[r²SCAN] Ir1 Pa1 Pd2 in P4/mmm: absorptive part of the interband relative permittivity at 3 eV = 21, absorptive part of the interband relative permittivity at 5 eV = 13